With revTPSS, we obtain for Tl3SbBr6 [Fm-3m] a unit cell volume of 1612 Å³, a number of atoms in the cell of 40 and a volume per atom of 40.30 Å³.
Calculations on Cs2Li4Ac2BiSb3 [Cm] with r2SCAN yield a cell volume V of 826.2 Å³ and a number of atoms in the cell of 24.